Calculated properties

Li5CmO5 (C2/m) by r²SCAN => energy above hull 33 meV/atom, cohesive energy 4.52 eV/atom, states at Fermi level 0.28 per eV per atom, unenhanced Sommerfeld coefficient 0.79 ×10⁻⁴ k_B/K per atom, density 5.02 g/cm³, net moment 5 μB per formula unit
Ag3GaAl2 (P21/m) by r²SCAN => energy above hull 62 meV/atom, cohesive energy 3.09 eV/atom, states at Fermi level 0.25 per eV per atom, unenhanced Sommerfeld coefficient 3.54 mJ/(mol K²), density 7.45 g/cm³
ScHf2Rh2 (Cmcm) by r²SCAN => energy above hull 57 meV/atom, cohesive energy 6.28 eV/atom, states at Fermi level 0.63 per eV per atom, unenhanced Sommerfeld coefficient 7.40 mJ/(mol K²), density 11.19 g/cm³, formation energy with spin-orbit coupling -0.761 eV/atom
SrMgAl (Pnma) by r²SCAN => energy above hull 47 meV/atom, cohesive energy 2.52 eV/atom, states at Fermi level 0.75 per eV per atom, unenhanced Sommerfeld coefficient 5.31 mJ/(mol K²), density 2.66 g/cm³